Computed values

La2AgZn (P4/mmm) / PET-OMat-S (machine-learned potential) / wavenumber of the lowest-lying optical phonon at the Brillouin zone centre (negative if imaginary): 70.67 cm-1
hcp Ag (P63/mmc), +0.5% biaxial strain in the (0001) plane / DFT (PBEsol) / wavenumber of the lowest-lying optical phonon at the Brillouin zone centre (negative if imaginary): 74.36 cm-1 / phonon-limited basal-plane resistivity at 300 K: 2.129 μΩ-cm / phonon-induced electrical resistivity in the c direction at 300 K: 1.957 μΩ-cm / total EPC strength λ: 0.146 / conduction-electron mean free path at 300 K: 42.36 nm [experiment: unstrained Ag (Fm-3m): resistivity = 1.59 μΩ cm (bulk), electron–phonon coupling constant = 0.1 (point-contact (transport-like) lambda, free-electron model, point-contact spectroscopy); unstrained Ag (fcc, Fm-3m): resistivity = 1.6 μΩ cm (293 K)]
AlTi3Ge (Pm-3m) / DFT (PBEsol) / wavenumber of the lowest-lying optical phonon at the Brillouin zone centre (negative if imaginary): -121.9 cm-1
ZnBeS2 (R3m) / DFT (PBEsol) / wavenumber of the lowest-lying optical phonon at the Brillouin zone centre (negative if imaginary): 110.3 cm-1 / average κ_L at 300 K: 27.56 W m⁻¹ K⁻¹ / c-axis lattice thermal conductivity at 300 K: 23.45 W m⁻¹ K⁻¹ / average lattice thermal conductivity of the isotopically pure crystal at 300 K: 29.83 W m⁻¹ K⁻¹
LiPF6 (R-3) / DFT (PBEsol) / wavenumber of the lowest-lying optical phonon at the Brillouin zone centre (negative if imaginary): 82.08 cm-1
cubic perovskite VKF3 / r2SCAN meta-GGA (remark: not the ground state) / wavenumber of the lowest-lying optical phonon at the Brillouin zone centre (negative if imaginary): 107.4 cm-1
tetragonal TiPbO3, at 10 GPa / DFT (PBEsol) / wavenumber of the lowest-lying optical phonon at the Brillouin zone centre (negative if imaginary): 42.16 cm-1
hcp Mg (P63/mmc) / PET-OMAD-S (machine-learned potential) / wavenumber of the lowest-lying optical phonon at the Brillouin zone centre (negative if imaginary): 126.9 cm-1
Ga2BP3 (P3m1) / PET-MAD-S 1.6 (machine-learned potential) / wavenumber of the lowest-lying optical phonon at the Brillouin zone centre (negative if imaginary): 81.64 cm-1
Hf2TaC3 (P-3m1) / PET-MAD-S 1.6 (machine-learned potential) / wavenumber of the lowest-lying optical phonon at the Brillouin zone centre (negative if imaginary): 93.89 cm-1
hexagonal close-packed Pb / DFT (PBEsol) / wavenumber of the lowest-lying optical phonon at the Brillouin zone centre (negative if imaginary): 21.59 cm-1
Li2NaSb (Fm-3m) / DFT (PBEsol) / wavenumber of the lowest-lying optical phonon at the Brillouin zone centre (negative if imaginary): 141.6 cm-1 / average κ_L at 300 K: 3.539 W m⁻¹ K⁻¹ / average lattice thermal conductivity of the isotopically pure crystal at 300 K: 3.626 W m⁻¹ K⁻¹